DFT results

DFT-r2SCAN gives a (130)-oriented Ag$_{2}$In$_{2}$S$_{5}$Zn surface (C222$_{1}$, No. 20) (remark: on (130), next to In and S) a kinetic barrier to dissociative adsorption of H$_{2}$ gas with the r2SCAN meta-GGA of 0.72 eV, a DFT-r2SCAN reaction barrier for H$_{2}$ dissociation from the adsorbed molecular precursor of 0.80 eV, an E$_{TS}$ for H$_{2}$ dissociation in r2SCAN of 0.72 eV and a r²SCAN co-adsorption energy of adjacent H$_{2}$ fragments of 0.07 eV.